Computed values

At the r2SCAN meta-GGA level, Co2 Ge4 Nb1 Y1 (space group Immm, orthorhombic) shows a volume of the unit cell (Z = 4) of 513.0 Å³ and a volume per atom of 16.03 Å³. According to mBEEF, Pb3 S3 Se1 Sn1 (space group Pmmm, orthorhombic) has a volume of the unit cell of 215.5 Å³ and a number of formula units Z of 1. At the r2SCAN meta-GGA level, As1 Co1 Pd1 (space group P4/nmm, tetragonal) shows a cell volume (Z = 2) of 82.20 Å³. According to r2SCAN+U, F7 Mn6 O5 (space group C2, monoclinic) has a volume of the conventional unit cell (Z = 2) of 410.8 Å³ and a volume per atom of 11.41 Å³. At the r2SCAN+U level, FeTiO₃ (iron(II) titanate) (space group Pnc2, orthorhombic) shows a volume of the conventional unit cell (20 atoms) of 205.2 Å³. At the revTPSS level, Mo2 Nb1 Ti1 (space group Pm, monoclinic) shows a volume of the conventional unit cell (4 atoms) of 64.58 Å³. At the r2SCAN+rVV10 level, B1 O3 P1 Sr3 (space group P6₃/mmc, hexagonal) shows a cell volume (16 atoms) of 301.6 Å³. At the PET-OMAD-S (machine-learned potential) level, Nb3 Ta2 V1 (space group R3̄m, rhombohedral) shows a cell volume V (hexagonal axes, 18 atoms) of 309.6 Å³. According to GGA-PBEsol, WVC (space group P-3m1) has a unit-cell volume (Z = 2) of 69.01 Å³ and a volume per atom of 11.50 Å³. At the GGA-PBEsol level, Zn3GeO (space group Pm-3m) shows a unit cell volume (5 atoms) of 71.53 Å³ and a volume per atom of 14.31 Å³. According to HSE06 hybrid DFT, Rb2CuVS4 (space group Fddd) has a unit cell volume of 1764 Å³, a number of atoms in the cell of 64 and a volume per atom of 27.56 Å³. According to r2SCAN meta-GGA, Ca7 Ge2 N2 Sn1 (space group Cmmm, orthorhombic) has a unit cell volume of 547.9 Å³ and a number of formula units Z of 2.